Simulation summary

ZrTa3Ni2 [Fmm2]; DFT (r2SCAN) (remark: metallic, and in good metals electrons carry most of the heat); B/G 3.50; v_l 4.62 km s⁻¹; transverse sound velocity 2.10 km s⁻¹; average speed of sound 2.37 km s⁻¹; Θ_D 280 K; theoretical minimum κ_L 0.77 W/(m K)